First-principles data

Compound  Symmetry  Theory  Result
half-Heusler CoZrSb  -  DFT (r2SCAN)  volume of the conventional unit cell 223.2 Å³; number of atoms in the cell 12; volume per atom 18.60 Å³
BiLi₂Na  Fm-3m  r2SCAN+rVV10  volume of the conventional unit cell (16 atoms) 332.3 Å³
GaPdHf₄  I422  DFT (r2SCAN)  volume of the conventional unit cell (Z = 2) 234.5 Å³
Al₃Ni  R-3m  EAM (force field)  volume of the conventional unit cell (hexagonal axes, Z = 3) 169.9 Å³
In₄Co₂Tc  P4/mmm  DFT (r2SCAN)  volume of the conventional unit cell 125.2 Å³; number of formula units Z 1
Pb3ZrTi2O9  P4/mmm  SevenNet-0 (machine-learned potential)  volume of the conventional unit cell 201.0 Å³; number of formula units Z 1; volume per atom 13.40 Å³
Cd₃SSeTe  Cc  hybrid DFT (HSE06)  volume of the conventional unit cell (24 atoms) 712.2 Å³
SrPo  Fm-3m  DFT (r2SCAN)  volume of the conventional unit cell 322.4 Å³; number of formula units Z 4; volume per atom 40.31 Å³
SrF₃  P2₁/m  DFT (r2SCAN)  volume of the conventional unit cell 111.7 Å³; number of formula units Z 2
CaZn2Ti2Nb2O12  R-3  hybrid DFT (HSE06)  volume of the conventional unit cell (hexagonal axes) 666.9 Å³; number of atoms in the cell 57
Al₂BiLaO₆  I4mm  OFR2  volume of the conventional unit cell 217.3 Å³; number of formula units Z 2; volume per atom 10.86 Å³
Al₃BAs₄  R3m  DFT (r2SCAN)  volume of the conventional unit cell (hexagonal axes, Z = 3) 496.4 Å³